First-principles data

| Compound | Space group | System | Theory | Remark | Result |
|---|---|---|---|---|---|
| N8 Si6 Sr1 | Imm2 | C substituting for N, 4d site at (0, 0.32, 0.14) | r²SCAN with HSE06 band edges | - | emission width at 300 K (electron capture at charge 0) 0.62 eV |
| Ba2Sc2(B2O5)(BO3)2 | C2/c | B vacancy, site 8f at 0.05 0.33 0.91 | r²SCAN with HSE06 band edges | - | emission width at 300 K (electron capture at charge -2) 0.76 eV |
| tetragonal YOF | P4/nmm | Mg on Y's site | r²SCAN with HSE06 band edges | further charges may be stable | emission width at 300 K (electron capture at charge 0) 0.80 eV |
| MgGeO₃ ilmenite | - | N substituting for O | r²SCAN with HSE06 band edges | further charges may be stable | emission width at 300 K (hole capture at charge -1) 0.70 eV |
| YCuW2O8 | P-1 | Mg on Cu's site | r²SCAN with HSE06 band edges | further charges may be stable | emission width at 300 K (hole capture at charge 0) 0.58 eV |
| Ba1 S3 Sn1 | Pnma | vanadium substituting for Sn | r²SCAN+rVV10 with HSE06 band edges | - | emission width at 300 K (electron capture at charge +1) 0.42 eV |
| B1 Ba1 O4 Sb1 | Pnma | La substituting for Ba | r²SCAN with HSE06 band edges | - | emission width at 300 K (hole capture at charge -1) 0.59 eV |
| ferroelectric orthorhombic ZrO₂ | - | Sn substituting for Zr | r²SCAN with HSE06 band edges | further charges may be stable | emission width at 300 K (hole capture at charge -2) 0.66 eV |
| Ca1 In2 P2 | P6₃/mmc | P vacancy | r²SCAN with HSE06 band edges | - | emission width at 300 K (electron capture at charge 0) 0.30 eV |
| LaB3O6 | C2/c | interstitial B | r²SCAN with HSE06 band edges | further charges may be stable | emission width at 300 K (hole capture at charge -2) 0.77 eV |
| As1 Cu4 K1 S4 | P2₁ | Cu-on-K antisite | r²SCAN with HSE06 band edges | further charges may be stable | emission width at 300 K (hole capture at charge -2) 0.30 eV |
| HfO2 | Pca21 | interstitial Hf | r²SCAN with HSE06 band edges | further charges may be stable | emission width at 300 K (hole capture at charge +3) 0.70 eV |
| monoclinic As₂Se₃ | P2₁/c | Se-on-As antisite, at (0.37, 0.2, 0.76) on a 4e lattice site | HSE | - | emission width at 300 K (electron capture at charge 0) 0.40 eV |
| Cd1 Cs1 Er1 Te3 | Cmcm | Zr substituting for Er | r²SCAN+rVV10 with HSE06 band edges | - | emission width at 300 K (hole capture at charge 0) 0.28 eV |
| BaGa(BO3)F2 | P63/m | Si on Ga's site | r²SCAN with HSE06 band edges | - | emission width at 300 K (hole capture at charge 0) 0.98 eV |
| Ac1 Ag1 Ca1 Te3 | P2₁/m | Te vacancy, at (0.75, 0.25, 0.99) on a 2e lattice site | r²SCAN+rVV10 with HSE06 band edges | further charges may be stable | emission width at 300 K (electron capture at charge +1) 0.35 eV |